{"formula": "ScMgSn2", "sg": "P4/mmm", "xc": "r²SCAN", "free-carrier plasma frequency [eV]": 6.28, "Fermi velocity v_F (rms) [×10⁵ m/s]": 7.89, "product of resistivity and mean free path [×10⁻¹⁶ Ω m²]": 10.7, "smallest intraband plasma frequency [eV]": 5.46, "maximum Drude plasma frequency [eV]": 6.65, "resistivity × MFP along the best axis [×10⁻¹⁶ Ω m²]": 9.86}
{"formula": "MnFe5Al6", "sg": "Cmmm", "xc": "r²SCAN", "bulk resistivity times mean free path along the axis where the product is largest [×10⁻¹⁶ Ω m²]": 24.4, "spin polarisation of the current [%]": -4}
{"formula": "Zr4NbCN4", "sg": "R3m", "case": "+3.6% biaxial strain in the (0001) plane", "xc": "PBEsol", "strain energy E_s [meV/atom]": 44.73, "mean in-plane stress (negative in compression) [GPa]": 16.33}
{"formula": "monoclinic C8H22Br2Si3", "sg": "C2/c, monoclinic", "xc": "r²SCAN+rVV10", "elastic stiffness C44 [GPa]": 5.4, "elastic stiffness C55 [GPa]": 4.3, "elastic stiffness C66 [GPa]": 4.3, "elastic stiffness C15 [GPa]": 3.2, "elastic stiffness C25 [GPa]": 0.4, "elastic stiffness C35 [GPa]": -2.8}
{"formula": "tetragonal Ca2Ni3RuSi4 (calcium nickel ruthenium silicide)", "sg": "P-4m2, tetragonal", "xc": "r²SCAN", "E_f [eV per atom]": -0.68}
{"formula": "triclinic C16H11NO2", "sg": "P-1, triclinic", "xc": "r²SCAN+rVV10", "elastic stiffness C24 [GPa]": 21.5, "elastic stiffness C25 [GPa]": 5.4, "elastic stiffness C26 [GPa]": 1.2, "elastic stiffness C34 [GPa]": 24.5, "elastic stiffness C35 [GPa]": 17.2, "elastic stiffness C36 [GPa]": 10.9}
{"formula": "tetragonal intermetallic TaMn4Al3(110)", "sg": "P4/mmm, tetragonal", "case": "10.6 Å thick film", "xc": "r²SCAN", "WF [eV]": 4.62}
{"formula": "monoclinic Sr6Te3SeS2", "sg": "C2/m, monoclinic", "case": "300 K", "xc": "r²SCAN+rVV10", "lattice thermal conductivity along the a axis [W/(m·K)]": 4.4, "κ_L along b [W/(m·K)]": 4.0, "lattice part of the thermal conductivity along c [W/(m·K)]": 4.9}
{"formula": "monoclinic intermetallic MgAg3Ga", "sg": "P21/c, monoclinic", "xc": "r²SCAN", "magnitude of the Ga quadrupole coupling constant [MHz]": 7.53, "Ga NQR frequency ν_NQR (highest line) [MHz]": 4.27}
{"formula": "CaTiN2", "sg": "P4/nmm", "xc": "r²SCAN", "d_NN(Ti–N) [Å]": 1.84, "d_NN(Ca–N) [Å]": 2.36}
{"formula": "triclinic Ca3V2Si3O12", "sg": "P-1, triclinic", "xc": "r²SCAN+U and PBEsol+U", "highest polar longitudinal optical phonon frequency [1/cm]": 979}
{"formula": "hexagonal WReSi2 (tungsten rhenium silicide)", "sg": "P-6m2, hexagonal", "case": "(11-20) slab", "xc": "r²SCAN", "WF [eV]": 4.59}
{"formula": "Si(111) contacted by YAu", "xc": "r²SCAN with HSE06 band edges", "remark": "this method failed its lab check", "barrier height Φ_Bn [eV]": 0.34, "barrier height Φ_Bp [eV]": 0.78}
{"formula": "VTeSe4", "sg": "P-1", "xc": "r²SCAN+rVV10", "area-normalized exfoliation energy [meV/Å^2]": 23.0, "exfoliation energy [meV/atom]": 105, "single-layer electronic density of states at the Fermi energy [per eV per atom]": 0.41, "monolayer work function [eV]": 5.24, "M_tot (monolayer) [μB per formula unit]": 0.60}
{"formula": "trigonal RbTh2P3 (rubidium thorium phosphide)", "sg": "P-3m1, trigonal", "case": "(0001) slab", "xc": "r²SCAN+rVV10", "surface energy per unit area [J/m²]": 0.59}
{"formula": "cubic Fr2TlGaF6 (francium thallium gallium fluoride)", "sg": "Fm-3m, cubic", "xc": "r²SCAN", "average Bader volume of Fr [Å^3]": 37.4, "average Bader volume of Tl [Å^3]": 26.8, "average Bader volume of Ga [Å^3]": 6.5, "average Bader volume of F [Å^3]": 14.9}